Simulation summary

Calculations on Ag₂CdSiSe₂S₂ (C2, No. 5) with DFT (r2SCAN) yield a wavenumber of the most intense Raman band of 298 cm⁻¹, a percent of the area under the Raman spectrum due to the strongest band of 30, an absolute Raman scattering efficiency of the strongest line of 1300 ×10⁻⁹ per cm per sr, a total Raman scattering efficiency of 4500 ×10⁻⁹ per cm per sr and an average electronic dielectric constant of 6.47.

Calculations on La₄Ge₃S₁₂ (R3c, No. 161) with DFT (r2SCAN) yield a wavenumber of the most intense Raman band of 367 cm⁻¹, a percent of the area under the Raman spectrum due to the strongest band of 13, an absolute Raman scattering efficiency of the strongest line of 630 ×10⁻⁹ per cm per sr, a total Raman scattering efficiency of 4800 ×10⁻⁹ per cm per sr and an average electronic dielectric constant of 6.42.